Computed values

According to DFT-LDA, N₂Sc₂Zr (R-3m) has a volume of the conventional unit cell (hexagonal axes, 15 atoms) of 207.3 Å³.
According to r2SCAN meta-GGA, Ag₂HfRb₂Te₄ (P4₂/mcm) has a volume of the conventional unit cell (18 atoms) of 640.8 Å³.
According to DFT (PBEsol), NaInB2C2 (P-3m1) has a volume of the conventional unit cell of 64.99 Å³, a number of atoms in the cell of 6 and a volume per atom of 10.83 Å³.
According to rVV10, S₄VZr (P-3m1) has a volume of the conventional unit cell of 123.0 Å³ and a number of atoms in the cell of 6.
According to r2SCAN meta-GGA, HgMgTe₄Zn₂ (Amm2) has a volume of the conventional unit cell (16 atoms) of 503.6 Å³ and a volume per atom of 31.47 Å³.
According to MEAM (force field), silicon carbide (R-3m) has a volume of the conventional unit cell (hexagonal axes, 12 atoms) of 117.6 Å³ and a volume per atom of 9.799 Å³.
According to DFT (PBEsol), Ti₃Zn (Pm-3m) has a volume of the conventional unit cell of 61.95 Å³ and a number of atoms in the cell of 4.
According to DFT-LDA, Pt₂Ta₅Ti (P-4m2) has a volume of the conventional unit cell (Z = 1) of 130.3 Å³.
According to HISS, Nb₇Ru (Im-3m) has a volume of the conventional unit cell of 273.4 Å³ and a number of formula units Z of 2.
At the DFT (PBE) level, Sc3Ni4Ge4 (Immm) shows a volume of the conventional unit cell of 335.1 Å³ and a number of atoms in the cell of 22.
According to r2SCAN+rVV10, C₁₆H₃₈N₄O₄ (P-1) has a volume of the conventional unit cell of 463.8 Å³, a number of atoms in the cell of 62 and a volume per atom of 7.480 Å³.
According to PET-OMat-S (machine-learned potential), AsMnTi (P-62m) has a volume of the conventional unit cell (Z = 3) of 127.1 Å³.